First-principles data

Calculations on Ba8RhAu3 (C222, #21) with DFT-r2SCAN yield an elastic modulus c44 of 7.0 GPa, an elastic modulus c55 of 9.6 GPa and an elastic modulus c66 of 7.2 GPa.
Calculations on Pd5AuBi4 (Immm, #71) with AM05 yield a near-Fermi-level density of states (DOS, window half-width ≈ 0.2 eV) of 0.469 states/eV per atom.